ZrP2O6Cl2 (space group P-3m1)
functional: SevenNet-0+D3(BJ) (machine-learned potential)
unit cell volume: 177.4 Å³
number of formula units Z: 1

barium gold vanadium oxide Ba5AuV3O12 (space group No. 176)
functional: r2SCAN+U
unit cell volume (Z = 2): 762.7 Å³

Ag2CdSnTe4 (space group I-42m)
functional: PET-MAD-S 1.6+D3(BJ) (machine-learned potential)
unit cell volume: 534.1 Å³
number of formula units Z: 2
volume per atom: 33.38 Å³

ruthenium boride Ru3B5 (space group No. 187)
functional: DFT-r2SCAN
unit cell volume: 73.44 Å³
number of atoms in the cell: 8

intermetallic YSc2 (space group No. 166)
functional: DFT-PBEsol
unit cell volume (hexagonal axes, 9 atoms): 232.5 Å³

Ba2Sb2O5 (space group No. 62)
functional: DFT-r2SCAN
unit cell volume (36 atoms): 752.8 Å³

tin bismuth antimonide SnBi2Sb (space group No. 12)
functional: DFT-PBEsol
unit cell volume: 247.0 Å³
number of atoms in the cell: 8

intermetallic W2IrPt (space group No. 65)
functional: PET-MAD-S 1.6 (machine-learned potential)
unit cell volume (8 atoms): 120.8 Å³

yttrium zirconium bismuth antimonide Y2Zr2BiSb (space group No. 63)
functional: PET-OMat-S (machine-learned potential)
unit cell volume: 624.3 Å³
number of formula units Z: 4
volume per atom: 26.01 Å³

bismuth(III) selenide (space group No. 11)
functional: BLYP
unit cell volume: 372.9 Å³
number of formula units Z: 2

GeBiSbTe4 (space group No. 119)
functional: DFT-PBE
unit cell volume (14 atoms): 464.8 Å³
volume per atom: 33.20 Å³

HfNiSiGe (space group No. 6)
functional: DFT-HSE06
unit cell volume: 119.4 Å³
number of atoms in the cell: 8